Computed values

With PET-OMat-S (machine-learned potential), we obtain for tetragonal Pd5PtCu2 (space group I4/mmm) a modulus of rigidity (Hill average) of 50.80 GPa, a VRH Young's modulus of 138.9 GPa, an ω_max(Γ) of the simulation cell of 249.4 cm^-1, an energy of mixing ΔE_mix (reference states: Pd3Cu and Pt3Cu, both in space group Pm-3m) of -3.991 meV atom⁻¹, a Voigt-Reuss-Hill Poisson ratio ν_VRH of 0.368 and a longitudinal wave velocity of the polycrystalline aggregate of 4.457 km s⁻¹.
With MACE-MPA-0 (machine-learned potential), we obtain for rhombohedral MgPb3SnTe5 (space group R3m) a modulus of rigidity (Hill average) of 20.42 GPa, a VRH Young's modulus of 52.20 GPa, a C11 of 62.47 GPa, a C12 of 23.59 GPa, a C13 of 29.99 GPa and a C33 of 61.43 GPa.
Calculations on Ta2Pt (space group I4/mcm) with EAM (force field) yield a modulus of rigidity (Hill average) of 59.59 GPa, a VRH Young's modulus of 162.2 GPa, a C11 of 270.6 GPa, a C12 of 195.5 GPa, a C13 of 146.8 GPa and a C33 of 248.5 GPa.
With MACE-MPA-0 (machine-learned potential), we obtain for orthorhombic HfNb3CN2 (space group Imm2) a modulus of rigidity (Hill average) of 113.3 GPa, a VRH Young's modulus of 296.4 GPa, a Voigt-Reuss-Hill Poisson ratio ν_VRH of 0.308, a longitudinal wave velocity of the polycrystalline aggregate of 6.589 km s⁻¹, an isotropic aggregate VS of 3.471 km s⁻¹ and a Debye temperature (elastic) of 497.3 K.
With PET-MAD-S 1.6 (machine-learned potential), we obtain for orthorhombic La3Pt4Ga4 (space group Immm) a modulus of rigidity (Hill average) of 16.34 GPa, a VRH Young's modulus of 46.19 GPa, an ω_max(Γ) of the simulation cell of 210.0 cm^-1, a Voigt-Reuss-Hill Poisson ratio ν_VRH of 0.413, a longitudinal wave velocity of the polycrystalline aggregate of 3.256 km s⁻¹ and an isotropic aggregate VS of 1.252 km s⁻¹.
Experimentally, Cu2GeSe3 (Imm2) has a transverse speed of sound of 2.41 km/s (298 K, ultrasonic) and a Debye temperature of 168 K. Experimentally, Cu2GeSe3 (high-temperature cubic, F-43m) has a longitudinal speed of sound of 4.02 km/s (polycrystal, ultrasonic). Calculations on orthorhombic Cu2GeSe3 (copper germanium selenide) (space group Cmc2_1) with PBEsol yield a modulus of rigidity (Hill average) of 27.81 GPa, a VRH Young's modulus of 73.68 GPa, a Voigt-Reuss-Hill Poisson ratio ν_VRH of 0.325, a longitudinal wave velocity of the polycrystalline aggregate of 4.328 km s⁻¹, an isotropic aggregate VS of 2.205 km s⁻¹ and a Debye temperature (elastic) of 266.1 K.
With MACE-MPA-0 (machine-learned potential), we obtain for tetragonal HfTiTaPd (space group P4mm) a modulus of rigidity (Hill average) of 46.79 GPa, a VRH Young's modulus of 127.4 GPa, a C11 of 203.2 GPa, a C12 of 128.8 GPa, a C13 of 130.5 GPa and a C33 of 192.5 GPa.
With GFN1-xTB (tight binding), we obtain for trigonal Ga6P5Sb (space group P3m1) a modulus of rigidity (Hill average) of 25.64 GPa, a VRH Young's modulus of 68.21 GPa, a C11 of 98.88 GPa, a C12 of 63.90 GPa, a C13 of 33.67 GPa and a C33 of 142.6 GPa.
With PET-OMat-S (machine-learned potential), we obtain for tetragonal In2BiSe (space group P4/mmm) a modulus of rigidity (Hill average) of 17.55 GPa, a VRH Young's modulus of 46.44 GPa, a C11 of 65.90 GPa, a C12 of 48.01 GPa, a C13 of 15.22 GPa and a C33 of 105.0 GPa.
With EAM (force field), we obtain for orthorhombic Co4Pt (space group Immm) a modulus of rigidity (Hill average) of 54.36 GPa, a VRH Young's modulus of 148.5 GPa, a Voigt-Reuss-Hill Poisson ratio ν_VRH of 0.366, a longitudinal wave velocity of the polycrystalline aggregate of 4.599 km s⁻¹, an isotropic aggregate VS of 2.114 km s⁻¹ and a Debye temperature (elastic) of 311.8 K.
With PET-MAD-S 1.6 (machine-learned potential), we obtain for trigonal ordered Rb0.5K0.5PbBi (space group P3m1) a modulus of rigidity (Hill average) of 9.99 GPa, a VRH Young's modulus of 25.24 GPa, a C11 of 30.65 GPa, a C12 of 12.78 GPa, a C13 of 12.49 GPa and a C33 of 24.45 GPa.
With PBEsol, we obtain for Li3AcP2 (space group P-3m1) a modulus of rigidity (Hill average) of 43.01 GPa, a VRH Young's modulus of 102.9 GPa, a Voigt-Reuss-Hill Poisson ratio ν_VRH of 0.197, a longitudinal wave velocity of the polycrystalline aggregate of 4.949 km s⁻¹, an isotropic aggregate VS of 3.042 km s⁻¹ and a Debye temperature (elastic) of 378.3 K.
Calculations on NiPS (space group Pca21) with MACE-MPA-0 (machine-learned potential) yield a modulus of rigidity (Hill average) of 63.21 GPa, a VRH Young's modulus of 159.7 GPa, a Voigt-Reuss-Hill Poisson ratio ν_VRH of 0.263, a longitudinal wave velocity of the polycrystalline aggregate of 6.474 km s⁻¹, an isotropic aggregate VS of 3.670 km s⁻¹ and a Debye temperature (elastic) of 499.9 K.
With HSE06, we obtain for tetragonal LiFeI4 (space group I-4) a modulus of rigidity (Hill average) of 2.64 GPa, a VRH Young's modulus of 6.47 GPa, an ω_max(Γ) of the simulation cell of 275.6 cm^-1, a maximum site-projected spin moment of 3.947 μB, a Voigt-Reuss-Hill Poisson ratio ν_VRH of 0.225 and a longitudinal wave velocity of the polycrystalline aggregate of 1.427 km s⁻¹.
With MACE-MPA-0 (machine-learned potential), we obtain for tetragonal TaCu5 (space group P4/mmm) a modulus of rigidity (Hill average) of 45.67 GPa, a VRH Young's modulus of 122.4 GPa, a C11 of 187.4 GPa, a C12 of 82.01 GPa, a C13 of 115.5 GPa and a C33 of 149.0 GPa.
Calculations on triclinic ordered Al0.75Ga0.25P0.25As0.5Sb0.25 (space group P1) with SevenNet-0+D3(BJ) (machine-learned potential) yield a modulus of rigidity (Hill average) of 27.77 GPa, a VRH Young's modulus of 73.83 GPa, an ω_max(Γ) of the simulation cell of 385.6 cm^-1, an energy of mixing ΔE_mix (reference states: Ga4PAs2Sb and Al4PAs2Sb, both in space group I-4) of -6.383 meV atom⁻¹, a Voigt-Reuss-Hill Poisson ratio ν_VRH of 0.330 and an empirically predicted hardness HV of 4.193 GPa.
With MACE-MPA-0 (machine-learned potential), we obtain for HfTiNiSi3 (space group Amm2) a modulus of rigidity (Hill average) of 61.78 GPa, a VRH Young's modulus of 159.9 GPa, a Voigt-Reuss-Hill Poisson ratio ν_VRH of 0.294, a longitudinal wave velocity of the polycrystalline aggregate of 5.563 km s⁻¹, an isotropic aggregate VS of 3.003 km s⁻¹ and a Debye temperature (elastic) of 405.4 K.
Calculations on tetragonal ScFeAl2 (space group P4/mmm) with PET-OMat-S (machine-learned potential) (remark: doubtful: it relaxed to a cell whose proportions differ from the given one's by over 8%) yield a modulus of rigidity (Hill average) of 67.84 GPa, a VRH Young's modulus of 166.7 GPa, a C11 of 166.0 GPa, a C12 of 75.96 GPa, a C13 of 69.97 GPa and a C33 of 158.4 GPa.
Calculations on monoclinic Ta2Li (space group P2_1/m) with MACE-MPA-0 (machine-learned potential) yield a modulus of rigidity (Hill average) of 30.74 GPa, a VRH Young's modulus of 78.70 GPa, a Voigt-Reuss-Hill Poisson ratio ν_VRH of 0.280, a longitudinal wave velocity of the polycrystalline aggregate of 2.946 km s⁻¹, an isotropic aggregate VS of 1.628 km s⁻¹ and a Debye temperature (elastic) of 207.6 K.
With SevenNet-0 (machine-learned potential), we obtain for YPt2In (space group Fm-3m) a modulus of rigidity (Hill average) of 11.78 GPa, a VRH Young's modulus of 34.20 GPa, a C11 of 121.6 GPa, a C12 of 117.9 GPa, a C44 of 30.94 GPa and a Voigt-Reuss-Hill Poisson ratio ν_VRH of 0.452.
Calculations on SnCd3STe3 (space group P3m1) with PET-OMat-S (machine-learned potential) yield a modulus of rigidity (Hill average) of 10.26 GPa, a VRH Young's modulus of 27.64 GPa, a C11 of 51.79 GPa, a C12 of 35.31 GPa, a C13 of 16.44 GPa and a C33 of 39.53 GPa.
With PET-MAD-S 1.6 (machine-learned potential), we obtain for BaZr2As2 (space group I4/mmm) a modulus of rigidity (Hill average) of 22.93 GPa, a VRH Young's modulus of 60.28 GPa, a C11 of 97.55 GPa, a C12 of 33.48 GPa, a C13 of 37.49 GPa and a C33 of 77.83 GPa.
Calculations on orthorhombic Co2Cu3Pd3 (space group Pmmn) (2/2 SL) with MACE-MPA-0 (machine-learned potential) yield a modulus of rigidity (Hill average) of 57.97 GPa, a VRH Young's modulus of 154.4 GPa, a Voigt-Reuss-Hill Poisson ratio ν_VRH of 0.332, a longitudinal wave velocity of the polycrystalline aggregate of 4.835 km s⁻¹, an isotropic aggregate VS of 2.425 km s⁻¹ and a Debye temperature (elastic) of 342.5 K.
With PET-OMAD-S (machine-learned potential), we obtain for monoclinic Ta2WN3 (space group Cm) a modulus of rigidity (Hill average) of 193.2 GPa, a VRH Young's modulus of 486.4 GPa, a Voigt-Reuss-Hill Poisson ratio ν_VRH of 0.259, a longitudinal wave velocity of the polycrystalline aggregate of 6.179 km s⁻¹, an isotropic aggregate VS of 3.524 km s⁻¹ and a Debye temperature (elastic) of 533.2 K.
With LDA, we obtain for rhombohedral ordered SnSe1.75S0.25 (space group R3m) a modulus of rigidity (Hill average) of 17.64 GPa, a VRH Young's modulus of 44.53 GPa, an ω_max(Γ) of the simulation cell of 281.4 cm^-1, an energy of mixing ΔE_mix (reference states: SnSe2 and SnS2, both in space group R-3m) of 3.282 meV atom⁻¹ and a Voigt-Reuss-Hill Poisson ratio ν_VRH of 0.262.
With PET-OMat-S (machine-learned potential), we obtain for trigonal MnMoIr6 (space group P-3m1) (2/2 SL) a modulus of rigidity (Hill average) of 150.6 GPa, a VRH Young's modulus of 378.9 GPa, a Voigt-Reuss-Hill Poisson ratio ν_VRH of 0.258, a longitudinal wave velocity of the polycrystalline aggregate of 4.942 km s⁻¹, an isotropic aggregate VS of 2.823 km s⁻¹ and a Debye temperature (elastic) of 384.6 K.
With PET-MAD-S 1.6 (machine-learned potential), we obtain for orthorhombic RhPtZnIn (space group Pmmm) a modulus of rigidity (Hill average) of 59.25 GPa, a VRH Young's modulus of 157.9 GPa, a Voigt-Reuss-Hill Poisson ratio ν_VRH of 0.333, a longitudinal wave velocity of the polycrystalline aggregate of 4.279 km s⁻¹, an isotropic aggregate VS of 2.143 km s⁻¹ and a Debye temperature (elastic) of 287.7 K.
With PET-OMat-S (machine-learned potential), we obtain for tetragonal ordered CsMg0.5Cd0.5P (space group P-4m2) a modulus of rigidity (Hill average) of 15.07 GPa, a VRH Young's modulus of 36.80 GPa, a C11 of 56.17 GPa, a C12 of 8.32 GPa, a C13 of 11.33 GPa and a C33 of 30.30 GPa.
Calculations on tetragonal Ni2AgIn (space group P4/mmm) with SevenNet-l3i5 (machine-learned potential) yield a modulus of rigidity (Hill average) of 39.47 GPa, a VRH Young's modulus of 107.0 GPa, a C11 of 164.9 GPa, a C12 of 97.15 GPa, a C13 of 110.2 GPa and a C33 of 146.6 GPa.
Calculations on rhombohedral CaLa2ZrO6 (space group R-3) with MACE-MPA-0 (machine-learned potential) yield a modulus of rigidity (Hill average) of 52.28 GPa, a VRH Young's modulus of 130.3 GPa, a C11 of 202.8 GPa, a C12 of 86.73 GPa, a C13 of 31.51 GPa and a C33 of 115.7 GPa.
With PET-OMat-S (machine-learned potential), we obtain for monoclinic Ga5P2AsBi2 (space group C2) a modulus of rigidity (Hill average) of 33.13 GPa, a VRH Young's modulus of 81.82 GPa, a Voigt-Reuss-Hill Poisson ratio ν_VRH of 0.235, a longitudinal wave velocity of the polycrystalline aggregate of 4.064 km s⁻¹, an isotropic aggregate VS of 2.393 km s⁻¹ and a Debye temperature (elastic) of 266.7 K.
Calculations on orthorhombic SrPdNiGa5 (space group Imm2) with PET-OMat-S (machine-learned potential) yield a modulus of rigidity (Hill average) of 30.93 GPa, a VRH Young's modulus of 80.77 GPa, a Voigt-Reuss-Hill Poisson ratio ν_VRH of 0.306, a longitudinal wave velocity of the polycrystalline aggregate of 4.058 km s⁻¹, an isotropic aggregate VS of 2.147 km s⁻¹ and a Debye temperature (elastic) of 269.7 K.